Calculated properties

* SiV₄ (R32): r2SCAN cell volume per atom 12.9 Å³ per atom
* NbW2Pd3 (P4/mmm): PBEsol D(E) averaged from about 0.2 eV below to about 0.2 eV above EF 0.663 states/eV per atom, isotropic shear modulus μ (Hill approximation) 112.8 GPa, VRH Young's modulus 295.0 GPa, elastic tensor component C11 508.7 GPa, elastic tensor component C12 82.01 GPa, elastic tensor component C13 182.3 GPa
* BaHgSb₂Sr (Cmc2₁): r2SCAN+rVV10 shifted to the HSE06 gap n(0) 3.53, electronic dielectric constant 12.4, optical constant n at 589 nm 4.39, long-wavelength refractive-index anisotropy 0.201, birefringence at 589 nm 0.380, direct absorption edge (α = 1 μm⁻¹) 0.76 eV
* GaPd₂Y (P6₃/mmc), 9 GPa: HSE06 calculated band gap Eg 0.00 eV
* SbInS3 (R3c): PBEsol (remark: without LO-TO splitting) highest-frequency Γ mode without LO–TO splitting 304 cm⁻¹
* AgGa₃La₄ (P4/mmm): r2SCAN 4s orbital population per Ga atom (occupied states) 1.2, occupied Ga 4s band centre relative to EF -5.85 eV, 4p orbital population per Ga atom (occupied states) 2.0, occupied Ga 4p band centre relative to EF -1.33 eV
* AuBaGaZn₂ (I4mm): r2SCAN lightness (L*) 85, CIE a* -1, b* 3, chroma in the CIE L*a*b* colour space 3
* CoF₆K (R-3m): r2SCAN+U Co–F nearest-neighbor distance 1.75 Å, K–F nearest-neighbor distance 2.83 Å
* a-HfO₂ with a largely disordered Lu₃Ru metal gate, interfacial oxygen 7 nm⁻²: r2SCAN with HSE06 band edges (remark: a learned potential made the glass; doubtful) Schottky barrier Φp 4.588 eV
* Ga₂GeO₅ (Cmcm): r2SCAN rms displacement of Ga along the a axis at 298 K 0.062 Å, rms displacement of Ga along the b axis at 298 K 0.072 Å, √⟨u_c²⟩ of Ga at 298 K 0.076 Å, rms displacement of Ge along the a axis at 298 K 0.059 Å, rms displacement of Ge along the b axis at 298 K 0.065 Å, √⟨u_c²⟩ of Ge at 298 K 0.057 Å
* NaCdAs (Pnma), (001) surface, 4.0 Å film: LDA (remark: doubtful: it includes the strain energy of another functional's geometry) surface energy per unit area 0.58 J m⁻²
* CNbSnZr (P-3m1): r2SCAN (ρλ)_max (worst transport axis) 46.8 ×10⁻¹⁶ Ω m²
* PdSb₂Y₅ (Pnma): r2SCAN+rVV10 total DOS at the Fermi energy calculated with SOC 0.55 per eV per atom
* LaRuCoB2 (I-4m2): r2SCAN formation enthalpy -0.49 eV atom⁻¹
* Au₂BaPd (R-3m): r2SCAN Vzz at the Ba nucleus -11.8 ×10²¹ V/m², barium electric field gradient (EFG) asymmetry parameter 0.00, absolute value of the nuclear quadrupole coupling constant of barium 67.3 MHz, frequency of the uppermost Ba NQR line 33.6 MHz, Vzz at the Pd nucleus 7.80 ×10²¹ V/m², palladium electric field gradient (EFG) asymmetry parameter 0.00
* HRhS₂ (R3m): r2SCAN+rVV10 effective hole mass parallel to the ab plane 1.2 m0, hole effective mass along the c axis 1.9 m0
* CaFeMnP₂ (I-4m2): r2SCAN unscreened free-electron (Drude) plasma energy 1.70 eV, smallest principal Drude plasma energy ħω_p 1.59 eV, ħω of the lowest plasmon 17.79 eV, opaque-surface solar absorptance α_sol 56 %, light transmittance τv of a 10 nm layer 32 %, hyperbolic window width 0.00 eV
* Zr3Co8Zn (R3m): r2SCAN unscreened plasma frequency 2.75 eV, rms Fermi velocity ⟨v_F²⟩^(1/2) 1.95 ×10⁵ m/s, ρλ 16.5 ×10⁻¹⁶ Ω m², ωp,min 2.67 eV, maximum Drude plasma frequency 2.79 eV, resistivity–mean free path product along the best axis 16.1 ×10⁻¹⁶ Ω m²
* K2MgBr3F (Immm): r2SCAN+rVV10 formation enthalpy -2.27 eV atom⁻¹
* CuPt₄Si₃Y₂ (P-4m2): r2SCAN 3p orbital population per Si atom (occupied states) 3.0, occupied Si 3p band centre relative to EF -4.23 eV
* Cl₆Fr₂U (P-3m1): r2SCAN+U shifted to the HSE06 gap n(0) 1.72, electronic dielectric constant 2.94, optical constant n at 589 nm 1.74, long-wavelength refractive-index anisotropy 0.020, birefringence at 589 nm 0.022, Vd 39
* Fr₂H₃Li (Cmcm): r2SCAN+rVV10 shifted to the HSE06 gap index of refraction for a-polarized light (589 nm) 1.87, refractive index nb at 589 nm 1.86, index of refraction along c at a wavelength of 589 nm 1.87
* Sc₂Se₃ (R-3m): r2SCAN+rVV10 effective mass of electrons 0.69 m0
* Hg₃Se₄Te₂Zn₃ (P3m1), -1.5% uniaxial deformation along [0001]: HSEsol calculated band gap Eg 0.48 eV